SevenNet-l3i5 (machine-learned potential) run on GaIn3P4 [Amm2, orthorhombic] finished: mixing enthalpy with respect to P42/mnm GaP and P42/mnm InP = 12.45 meV/atom